* CuNiRu (#44): SCAN conventional cell volume (Z = 2) 70.11 Å³
* InPd (#221): TPSS conventional cell volume (Z = 1) 34.96 Å³, volume per atom 17.48 Å³
* Ba2Sb3Sr3 (#193): r2SCAN+rVV10 conventional cell volume 626.1 Å³, number of formula units Z 2
* CeInPt4 (#216): MACE-MPA-0 (machine-learned potential) conventional cell volume 451.6 Å³, number of formula units Z 4, volume per atom 18.82 Å³
* CuPt-ordered AsIn2Sb: SevenNet-l3i5 (machine-learned potential) conventional cell volume (hexagonal axes) 397.4 Å³, number of formula units Z 3
* Ag2LiO4V (#112): r2SCAN+rVV10 conventional cell volume 205.0 Å³, number of formula units Z 2
* arsenic trioxide (#5): r2SCAN+rVV10 conventional cell volume 165.0 Å³, number of formula units Z 2, volume per atom 16.50 Å³
* bismuth selenide (#164): HSE06+D3(BJ) conventional cell volume 139.2 Å³, number of formula units Z 1, volume per atom 27.83 Å³
* AsCa2In2Sb (#99): DFT-PBE conventional cell volume 178.6 Å³, number of formula units Z 1
* CsH2N (Cm): HISS+SOC conventional cell volume (Z = 2) 152.5 Å³
* CdZnO2 (P-4m2): DFT (LDA) conventional cell volume 53.62 Å³, number of atoms in the cell 4, volume per atom 13.40 Å³
* Au4Cd3Zn (P4/mmm): DFT (r2SCAN) conventional cell volume 144.2 Å³, number of formula units Z 1, volume per atom 18.03 Å³
* titanium dioxide (#154): DFT-PBE conventional cell volume 180.8 Å³, number of formula units Z 3, volume per atom 20.09 Å³
* weberite-type CrF7Na2Ni: DFT (r2SCAN) conventional cell volume 537.4 Å³, number of formula units Z 4, volume per atom 12.21 Å³
* Y3BiCl12 (Im-3m): DFT-PBEsol conventional cell volume (Z = 2) 1165 Å³
* TaBSi2 (P3m1): DFT (r2SCAN) conventional cell volume 54.92 Å³, number of atoms in the cell 4
* GaLi2Rh (#216): r2SCAN+rVV10 conventional cell volume (Z = 4) 207.5 Å³
* Li2O (Pnma): MACE-MPA-0 (machine-learned potential) conventional cell volume 97.11 Å³, number of formula units Z 4, volume per atom 8.093 Å³
* ZrNiGe (P63mc): DFT (r2SCAN) conventional cell volume (6 atoms) 95.26 Å³
* SSeTeZn3 (#44): hybrid DFT (HSE06) conventional cell volume 286.5 Å³, number of atoms in the cell 12
* O10Ta3V (#38): r2SCAN+rVV10 conventional cell volume (28 atoms) 449.8 Å³
* AuPt5 (#10): PET-OMat-S (machine-learned potential) conventional cell volume 95.70 Å³, number of formula units Z 1
* Sr6ZnIr2O12 (C2/m): DFT (r2SCAN) conventional cell volume 585.1 Å³, number of formula units Z 2
* 3C-silicon carbide (#216): PBE+D4 conventional cell volume (Z = 4) 82.03 Å³